DFT results

When Ge1 La1 O6 Sb1 in P312, no. 149 is calculated with r²SCAN, the magnetic moment is 0.00 μB/atom.

When Ca1 Ni1 Si2 Zn1 in I4mm, no. 107 is calculated with r²SCAN, the magnetic moment is 0.00 μB/atom.